Computed values

When W3Ti5 [P4/mmm, tetragonal] is calculated with GGA-PBEsol, the minimum optical phonon frequency ω_min at the Γ point (imaginary modes negative) is 50.29 cm^-1.
We ran GGA-PBEsol on BaAlAs2O8 [P-3m1] and found that its minimum optical phonon frequency ω_min at the Γ point (imaginary modes negative) is -66.28 cm^-1.
We ran HSE06+D3 on AlHgSBr [P3m1, trigonal] and found that its minimum optical phonon frequency ω_min at the Γ point (imaginary modes negative) is 15.01 cm^-1.
When CuAuCa2 [Amm2, orthorhombic] is calculated with PET-MAD-S 1.6 (machine-learned potential), the minimum optical phonon frequency ω_min at the Γ point (imaginary modes negative) is 90.97 cm^-1.